According to PBEsol+DMFT, hexagonal Hf6CoSe2 [P-62m] (+2.4% uniaxial strain along [1-100], other dimensions held) has a Sommerfeld coefficient γ of 11.448 mJ/(mol K²).
According to PBEsol+DMFT, tetragonal Rh3PtAl4 [P4/mmm] has a Sommerfeld coefficient γ of 9.096 mJ/(mol K²).
According to PBEsol+DMFT, hexagonal Hf3Zr3FeSe2 [P-62m] (1 + 1 superlattice) has a Sommerfeld coefficient γ of 17.712 mJ/(mol K²).
According to r²SCAN, tetragonal Ni2Rh5 [I4/mmm] has an energy above the convex hull of 31 meV per atom, a cohesion energy of 5.19 eV per atom, an electronic density of states at the Fermi level N(EF) of 1.23 per eV per atom, a Sommerfeld constant without mass enhancement of 20.30 mJ/(mol K²) and a mass per unit volume of 11.58 g/cm³.
At the r²SCAN, quasi-harmonic to first order, at constant pressure, with the electrons' part, if any level, tetragonal Li6BeO4 [P42/nmc] shows a r2SCAN isobaric heat capacity at 300 K of 187 J/(mol K).
According to r²SCAN, Cu6Sn5 has a volume change relative to the constituent elements of -5.93 %, a ΔfH of -40.8 kJ/mol and an energy above the convex hull of competing phases of 9.1 kJ/mol.
According to PBEsol+DMFT, NbRuCo4 [F-43m] (-0.75% biaxial strain in the (111) plane) has a Sommerfeld coefficient γ of 72.42 mJ/(mol K²).
According to r²SCAN, hexagonal La3Mg3IrPd2 [P-62m] has an energy above the convex hull of 19 meV per atom, a cohesion energy of 4.23 eV per atom, an electronic density of states at the Fermi level N(EF) of 0.68 per eV per atom, a Sommerfeld constant without mass enhancement of 14.40 mJ/(mol K²), a mass per unit volume of 6.98 g/cm³ and a SOC-corrected formation energy of -0.639 eV per atom.
At the r²SCAN level, hexagonal HfNbB4 [P6/mmm] shows an energy above the convex hull of 0.0 meV per atom, a cohesion energy of 7.17 eV per atom, an electronic density of states at the Fermi level N(EF) of 0.22 per eV per atom, a Sommerfeld constant without mass enhancement of 3.12 mJ/(mol K²), a mass per unit volume of 9.13 g/cm³ and a SOC-corrected formation energy of -0.913 eV per atom.
At the r²SCAN+rVV10 level, monoclinic CuSe2O5 [C2/c] shows a vibrational entropy S_vib at T = 50 K of 19.2 J/(mol K), a vibrational entropy S_vib at T = 100 K of 54.4 J/(mol K), a vibrational entropy S_vib at T = 200 K of 121.6 J/(mol K), a vibrational entropy S_vib at T = 298 K of 176.8 J/(mol K), a vibrational entropy S_vib at T = 600 K of 295.2 J/(mol K) and a vibrational entropy S_vib at T = 1000 K of 392.0 J/(mol K).
According to r²SCAN, LaNiP [P63/mmc] has a CV at 50 K of 21.9 J/(mol K), a CV at 100 K of 46.8 J/(mol K), a CV at 200 K of 64.8 J/(mol K), a CV at 298 K of 69.9 J/(mol K), a CV at 600 K of 73.5 J/(mol K) and a CV at 1000 K of 74.4 J/(mol K).
At the r²SCAN level, tetragonal Pd3Al [P4/mbm] shows an energy above the convex hull of 12 meV per atom, a cohesion energy of 4.61 eV per atom, an electronic density of states at the Fermi level N(EF) of 0.37 per eV per atom, a Sommerfeld constant without mass enhancement of 3.52 mJ/(mol K²) and a mass per unit volume of 9.86 g/cm³.
At the r²SCAN level, tetragonal Cu2GaBSe4 [I-4] shows a CV at 50 K of 55.2 J/(mol K), a CV at 100 K of 115.2 J/(mol K), a CV at 200 K of 162.4 J/(mol K), a CV at 298 K of 180.0 J/(mol K), a CV at 600 K of 193.6 J/(mol K) and a CV at 1000 K of 197.6 J/(mol K).
At the PBEsol+DMFT level, monoclinic TiNbSi4 [C2/m] shows a Sommerfeld coefficient γ of 7.092 mJ/(mol K²).
At the ab initio molecular dynamics (r²SCAN, at a learned potential's melting point) level, monoclinic Nb3NiSi3 [C2/m] shows an enthalpy of fusion from ab initio molecular dynamics of 270.9 kJ/mol, a solid-to-liquid volumetric change at the melting point of 6.3 %, a V_solid at the calculated melting point Tm (ab initio MD) of 15.39 Å³/atom, an AIMD liquid density at the calculated melting point of 6.11 g/cm³, an average atomic diffusion coefficient in the melt at the calculated melting point (AIMD) of 1.7 10⁻⁵ cm²/s and an electronic DOS at EF of the melt from ab initio molecular dynamics at the calculated melting temperature of 0.65 per eV and atom.
According to PBEsol+DMFT, NbS [P-6m2] (+2.25% biaxial strain in the (0001) plane, other dimensions held) has a Sommerfeld coefficient γ of 4.094 mJ/(mol K²).
According to r²SCAN+rVV10, Bi [Cmmm] has an energy above the convex hull of 53 meV per atom, a cohesion energy of 2.49 eV per atom, an electronic density of states at the Fermi level N(EF) of 0.49 per eV per atom, a Sommerfeld constant without mass enhancement of 1.15 mJ/(mol K²), a mass per unit volume of 10.19 g/cm³ and a SOC-corrected formation energy of 0.062 eV per atom. Experiment gives Bi (R-3m) a cohesive energy of 49.7 kcal/mol (heat of atomization), a Sommerfeld coefficient of 0.008 mJ/(mol K²) and a density of 9.747 g/cm³.
According to r²SCAN, monoclinic Hf4Ti2C3Sb3 [C2/c] has an energy above the convex hull of 40 meV per atom, a cohesion energy of 6.24 eV per atom, an electronic density of states at the Fermi level N(EF) of 0.49 per eV per atom, a Sommerfeld constant without mass enhancement of 13.8 mJ/(mol K²), a mass per unit volume of 10.11 g/cm³ and a SOC-corrected formation energy of -0.796 eV per atom.
At the r²SCAN+rVV10 level, monoclinic Cs3Y2ThS6 [C2/m] shows an energy above the convex hull of 17 meV per atom, a cohesion energy of 5.08 eV per atom, an electronic density of states at the Fermi level N(EF) of 0.32 per eV per atom, a Sommerfeld constant without mass enhancement of 9.0 mJ/(mol K²), a mass per unit volume of 4.76 g/cm³ and a SOC-corrected formation energy of -2.099 eV per atom.
According to PBEsol+DMFT, hexagonal Co5Cu [P-6m2] has a Sommerfeld coefficient γ of 66.90 mJ/(mol K²).
According to r²SCAN, Sr2CaAu [Pnma] has an energy above the convex hull of 10 meV per atom, a cohesion energy of 2.73 eV per atom, an electronic density of states at the Fermi level N(EF) of 0.84 per eV per atom, a Sommerfeld constant without mass enhancement of 7.92 mJ/(mol K²), a mass per unit volume of 4.45 g/cm³ and a SOC-corrected formation energy of -0.468 eV per atom.
According to PET-OMAD-S (machine-learned potential), rhombohedral BaIn2P2 [R-3m] has a standard entropy at 298.15 K of 185.10 J/(mol K).
At the r²SCAN level, monoclinic Na2In3Ge [Cm] shows an energy above the convex hull of 25 meV per atom, a cohesion energy of 2.41 eV per atom, an electronic density of states at the Fermi level N(EF) of 0.26 per eV per atom, a Sommerfeld constant without mass enhancement of 3.60 mJ/(mol K²) and a mass per unit volume of 4.95 g/cm³.
At the r²SCAN+rVV10 level, orthorhombic La2Te2S [Cmc21] shows a vibrational entropy S_vib at T = 50 K of 35.0 J/(mol K), a vibrational entropy S_vib at T = 100 K of 89.0 J/(mol K), a vibrational entropy S_vib at T = 200 K of 163.0 J/(mol K), a vibrational entropy S_vib at T = 298 K of 210.0 J/(mol K), a vibrational entropy S_vib at T = 600 K of 295.5 J/(mol K) and a vibrational entropy S_vib at T = 1000 K of 359.0 J/(mol K).
According to PBEsol+DMFT, monoclinic Co3RuNi4Si4 [Cc] has a Sommerfeld coefficient γ of 38.02 mJ/(mol K²).
At the PBEsol+DMFT level, trigonal Co2NiTe6 [P-31m] shows a Sommerfeld coefficient γ of 12.042 mJ/(mol K²).
At the r²SCAN level, hexagonal Ba5Nb3O3F20 [P63/m] shows a CV at 50 K of 177 J/(mol K), a CV at 100 K of 363 J/(mol K), a CV at 200 K of 567 J/(mol K), a CV at 298 K of 657 J/(mol K), a CV at 600 K of 738 J/(mol K) and a CV at 1000 K of 760 J/(mol K).
At the r²SCAN level, BaFe2C2 [I4/mmm] shows an energy above the convex hull of 161 meV per atom, a cohesion energy of 5.24 eV per atom, an electronic density of states at the Fermi level N(EF) of 0.44 per eV per atom, a Sommerfeld constant without mass enhancement of 5.15 mJ/(mol K²) and a mass per unit volume of 6.41 g/cm³.
According to r²SCAN+rVV10, rhombohedral Ba2AuI [R3m] has an energy above the convex hull of 12 meV per atom, a cohesion energy of 3.63 eV per atom, an electronic density of states at the Fermi level N(EF) of 0.17 per eV per atom, a Sommerfeld constant without mass enhancement of 1.60 mJ/(mol K²), a mass per unit volume of 6.05 g/cm³ and a SOC-corrected formation energy of -1.194 eV per atom.
At the r²SCAN level, hexagonal BaAu4Zn6 [P-6m2] shows an energy above the convex hull of 45 meV per atom, a cohesion energy of 2.59 eV per atom, an electronic density of states at the Fermi level N(EF) of 0.45 per eV per atom, a Sommerfeld constant without mass enhancement of 11.6 mJ/(mol K²), a mass per unit volume of 10.65 g/cm³ and a SOC-corrected formation energy of -0.373 eV per atom.
According to r²SCAN, La6ScIn [P4/mmm] has an energy above the convex hull of 40 meV per atom, a cohesion energy of 3.91 eV per atom, an electronic density of states at the Fermi level N(EF) of 1.11 per eV per atom, a Sommerfeld constant without mass enhancement of 20.88 mJ/(mol K²) and a mass per unit volume of 6.10 g/cm³.
At the r²SCAN level, orthorhombic Ba3Pd2Sn3 [Cmcm] shows an energy above the convex hull of 87 meV per atom, a cohesion energy of 3.76 eV per atom, an electronic density of states at the Fermi level N(EF) of 0.46 per eV per atom, a Sommerfeld constant without mass enhancement of 8.72 mJ/(mol K²), a mass per unit volume of 6.51 g/cm³ and a SOC-corrected formation energy of -0.746 eV per atom.